Formula, Symmetry, System, Theory, γel [mJ/(mol K²)]
cubic ruthenium nickel rhodium phosphide (Ru₄NiRh₃P₄), P-43m, -, PBEsol+DMFT, 24.71
orthorhombic Y-Co-Ga compound Y₂Co₂Ga(100) surface, Cmmm, 5.6 Å thick, PBEsol+DMFT, 33.265